Within DFT-LDA, AuEuSb (space group P6_3/mmc) is found to have a unit-cell volume (Z = 2) of 146.5 Å³.

Within r2SCAN meta-GGA, In3Na2Br5 (space group C2/m) is found to have a cell volume (Z = 2) of 642.6 Å³.

Within r2SCAN meta-GGA, Sc2Na2As2O (space group I4/mmm) is found to have a volume of the conventional unit cell of 279.2 Å³, a number of formula units Z of 2 and a volume per atom of 19.94 Å³.

PtCo3Fe3 (space group I4mm) was studied in EAM (force field) (remark: doubtful: it relaxed to a cell whose proportions differ from the given one's by over 8%), where its unit cell volume (14 atoms) equals 160.2 Å³.

Within GGA-PBEsol, InCdLiSe3 (space group Cm) is found to have a unit-cell volume (Z = 2) of 317.9 Å³.

Zn4Mg4S5Se3 (space group R3m) was studied in PET-OMAD-S (machine-learned potential), where its unit cell volume (hexagonal axes, 48 atoms) equals 1058 Å³.

Ti2NiPd2 (space group Cm) was studied in r2SCAN meta-GGA (remark: doubtful: it relaxed to a cell whose proportions differ from the given one's by over 8%), where its volume of the conventional unit cell (Z = 2) equals 144.3 Å³.

Within MACE-MPA-0 (machine-learned potential), MnCr2Ti (space group F-43m) is found to have a cell volume V (Z = 4) of 200.9 Å³.

CaMg2BN3 (space group P6_3/mmc) was studied in GGA-PBEsol, where its cell volume (Z = 2) equals 198.7 Å³.

In2PAs (space group R3m) was studied in GGA-PBEsol, where its cell volume V (hexagonal axes, 24 atoms) equals 641.9 Å³.

LiCs3O (space group P6_3/mcm) was studied in r2SCAN meta-GGA, where its conventional cell volume (Z = 2) equals 601.9 Å³ and its volume per atom equals 60.19 Å³.

Within r2SCAN meta-GGA, VCr3AlS8 (space group R3m) is found to have a unit cell volume (hexagonal axes, 39 atoms) of 711.4 Å³ and a volume per atom of 18.24 Å³.

Within PET-OMat-S (machine-learned potential), In2AlP2N (space group Cm) is found to have a unit cell volume (Z = 2) of 245.8 Å³.

Ca3W2O9 (space group R-3m) was studied in HSE06 hybrid DFT, where its unit cell volume (hexagonal axes) equals 503.9 Å³ and its number of atoms in the cell equals 42.

Within GGA-PBEsol, Ir4P4Se3S (space group R3) is found to have a conventional cell volume (hexagonal axes, 36 atoms) of 573.8 Å³.

Within DFT-LDA, NiSi2 (space group Fm-3m) is found to have a conventional cell volume of 153.6 Å³ and a number of atoms in the cell of 12.